First-principles data

RePtS3Se (P3m1) / r²SCAN+rVV10 / calculated band gap: 0.00 eV
Mg$_3$CrN$_4$ (Pmn2$_1$) / r²SCAN (remark: signs depend on the cell's orientation) / second-harmonic coefficient (d33): -12.8 pm/V / second-harmonic coefficient (d32): 7.11 pm/V / second-harmonic coefficient (d31): 2.67 pm/V
ThTaC2 (Pnma), (111) surface / r²SCAN / work function: 3.46 eV
K$_2$NaAlP$_2$ (Ibam) / r²SCAN and r²SCAN+rVV10 / static dielectric constant: 9.6
Ba2GeTe2Se2 (P21/m), Sb on Ge's site / HSE / transition level above valence band (+1/0): 0.64 eV / transition level below conduction band (+1/0): 0.91 eV / transition level above valence band (0/-1): 0.90 eV / transition level below conduction band (0/-1): 0.65 eV
Zr$_2$RuCo (R$\bar{3}$m) / HSE (remark: not the ground state) / net magnetic moment: 0.00 μB/atom
film of face-centered cubic Pt (111) on orthorhombic Ag$_3$AsS$_4$ (010) / r²SCAN+rVV10 (remark: this method failed a lab check: work of separation) / work of separation: 2.10 J/m²
MgAl$_2$B$_6$ (P6/mmm), (10$\bar{1}$0) slab, slab thickness = 9.1 Å / r²SCAN / density of states within about 0.2 eV of the Fermi level: 0.196 states/eV per atom